Simulation summary

Calculations on Pd8Si2As (C2/m) with r2SCAN yield an absorption cross section per particle volume (C_abs/V) for a small sphere immersed in water, 400 to 700 nm of 18 μm²/μm³ and an absorption cross section per particle volume (C_abs/V) for a small sphere immersed in water, 700 to 1350 nm of 6.3 μm²/μm³. Calculations on MnScInSe3 (Cmcm) with HSE06 yield a calculated E_gap of 1.68 eV. Calculations on Ba2H3I (P-3m1) (at 300 K) with r2SCAN yield a κ_L along a of 2.1 W/(m K), a b-direction phonon thermal conductivity k_ph of 2.1 W/(m K) and a c-axis lattice thermal conductivity of 2.3 W/(m K). Calculations on PbGa2HfCl8 (P2/m) with r2SCAN+rVV10 yield a main component V_zz of the EFG tensor at Hf of -19.6 ×10²¹ V/m², an electric field gradient asymmetry η at the hafnium nucleus of 0.11, an absolute value of the nuclear quadrupole coupling constant of hafnium of 1595 MHz and a highest Hf NQR frequency of 341 MHz. Calculations on SrMg5P4 (P-3m1) with r2SCAN (remark: without LO-TO splitting) yield a highest optical phonon frequency at Γ of 360 cm^-1. With PET-OMAD-S (machine-learned potential), we obtain for LaYZn2In2 (P-3m1) a wavenumber of the lowest-lying optical phonon at the Brillouin zone centre (negative if imaginary) of -30.02 cm^-1. With r2SCAN+rVV10, we obtain for RbKNa2Te2 (P4mm) a per-atom electron population of the occupied Te(5p) states of 5.3 and a VBM-referenced center of mass of the occupied Te 5p partial DOS of -0.69 eV. Calculations on CdHfO3 (cadmium hafnate) (Pnma) with G0W0@r2SCAN, with spin-orbit coupling where it matters, averaged at 300 K, over all directions yield an average effective mass of holes in one-shot GW of 3.86 m_e. Calculations on In2AlPSb2 (I-4m2) with r2SCAN yield a harmonic average of the effective mass of holes over crystal directions of 0.122 m_e. Calculations on RhNi2Cu2Al5 (P4mm) with HSE06 yield a density of electronic states g(E) within roughly 0.2 eV on either side of the Fermi level of 0.233 states/eV per atom. With r2SCAN+SOC, we obtain for Nb2Ir2InSb (I-42d) (remark: The undoped crystal's own electrons and holes change the coefficient by 10 μV/K or more up to 10¹⁸ per cm³ at 600 K and up to 10¹⁹ at 900 K, and the second set's often at heavier doping and lower temperature too. Those values, of which some even have their sign reversed, hang on the gap, and on giving electrons and holes the same relaxation time. HSE06 gives these bands a gap of 1.00 eV) an intrinsic S at room temperature of -126 uV/K, an intrinsic S at 600 K of -86 uV/K and an intrinsic S at 900 K of -106 uV/K. Calculations on a Pt-on-Al substitution (Pt_Al) in AlN (aluminium nitride) with r2SCAN with HSE06 band edges yield an unpaired electron count at charge +3 of 0.00, an unpaired electron count at charge +2 of 1, an unpaired electron count at charge +1 of 2, an unpaired electron count at charge 0 of 3, an unpaired electron count at charge -1 of 2 and an unpaired electron count at charge -2 of 1. Calculations on Sc5HfN6 (C2/m) with r2SCAN yield a single-crystal elastic constant C44 of 174 GPa, a single-crystal elastic constant C55 of 174 GPa, a single-crystal elastic constant C66 of 177 GPa, a single-crystal elastic constant C15 of 5.7 GPa, a single-crystal elastic constant C25 of -4.7 GPa and a single-crystal elastic constant C35 of 0.5 GPa. With r2SCAN with HSE06 band edges, we obtain for the Sm vacancy (V_Sm) in Sm2CoScO6 (P21/c) (in the growth that favours it most) an E_form (E_F at midgap) of 2.07 eV. Calculations on CaPd3Rh4O12 (Im-3) with r2SCAN yield an unscreened free-carrier plasma energy ħω_p of 1.52 eV, a total solar absorptance of an opaque surface of 65 %, a daylight transmittance of a 10 nm film of 43 % and a mean interband ε″ (800–2500 nm) of 7.7. Calculations on P_Si substitutional impurity at the TaSi2(10-10)∥Si(001) interface (1.12×10¹⁴ per cm²) with r2SCAN (remark: the contact is strongly strained; an idealized interface; this method failed its lab check) yield a substitutional impurity energy in the bulk of the silicon, referenced to the principal interfacial site of 0.95 eV, an energy at the substitutional site in the sixth Si atomic layer relative to the main interface site of 0.80 eV, a site energy when replacing a host atom in the third silicon atomic layer, with the main interface site taken as zero of 0.53 eV, an energy change on moving the impurity from the main interface site to a substitutional site in the second atomic layer of Si of 0.32 eV, a substitutional impurity energy in the first atomic plane of silicon, referenced to the principal interfacial site of 0.34 eV and an energy with respect to the main interfacial site when replacing silicon in the first atomic layer of TaSi2 of 0.00 eV.